Computed values

When trigonal ZrSe2(0001) on top of orthorhombic Sr2GeSe4(010) is calculated with r2SCAN+rVV10 with HSE06 band edges, the valence offset (film less substrate) is -0.35 eV and the conduction offset (film less substrate) is -2.13 eV.

When tetragonal BaSrTi2O6(100) [perovskite (110)] on top of orthorhombic YFeO3(001) is calculated with r2SCAN+rVV10 with HSE06 band edges, the valence offset (film less substrate) is -0.68 eV and the conduction offset (film less substrate) is -1.00 eV.

We ran r2SCAN+rVV10 with HSE06 band edges on rhombohedral CaCN2(01-12) on top of tetragonal Bi2O2Se(101) and found that its valence offset (film less substrate) is -0.56 eV.

We ran r2SCAN+rVV10 with HSE06 band edges on hexagonal InN(10-10) on top of rhombohedral CaPtF6(01-12) and found that its valence offset (film less substrate) is 2.42 eV and its conduction offset (film less substrate) is -1.55 eV.

When P63/mmc LaSeF(10-10) on I-42d CuAlTe2(001) is calculated with r2SCAN+rVV10 with HSE06 band edges, the valence offset (film less substrate) is 0.42 eV and the conduction offset (film less substrate) is 0.76 eV.

We ran r2SCAN+rVV10 with HSE06 band edges on cubic AlAs(110) on top of rhombohedral Sr3V2O8(0001) and found that its valence offset (film less substrate) is 2.80 eV and its conduction offset (film less substrate) is -0.452 eV.

We ran r2SCAN+rVV10 with HSE06 band edges on P63/mmc MoS2(0001) on F-43m CdSe(110), fit 2 and found that its valence offset (film less substrate) is 0.425 eV and its conduction offset (film less substrate) is 0.481 eV.

When rhombohedral Ca2PI(10-14) on top of cubic MgO(100) is calculated with r2SCAN+rVV10 with HSE06 band edges, the valence offset (film less substrate) is 2.67 eV and the conduction offset (film less substrate) is -1.70 eV.

When tetragonal Sr2TiO4(001) on top of tetragonal TmOI(001) is calculated with r2SCAN+rVV10 with HSE06 band edges (remark: 4f levels left out), the valence offset (film less substrate) is 1.77 eV and the conduction offset (film less substrate) is 1.30 eV.

We ran r2SCAN+rVV10 with HSE06 band edges on hexagonal CuScO2(11-22) on top of tetragonal ZnCN2(110) and found that its valence offset (film less substrate) is 1.19 eV and its conduction offset (film less substrate) is -0.07 eV.

We ran r2SCAN+rVV10 with HSE06 band edges on trigonal CaZn2As2(10-11) on top of tetragonal AlInP2(001) [zincblende (100)] and found that its valence offset (film less substrate) is 0.927 eV and its conduction offset (film less substrate) is -0.0463 eV.

We ran r2SCAN+rVV10 with HSE06 band edges on tetragonal TmOI(001) on top of orthorhombic SrH2(001) (remark: 4f levels left out) and found that its valence offset (film less substrate) is -1.87 eV and its conduction offset (film less substrate) is -2.06 eV.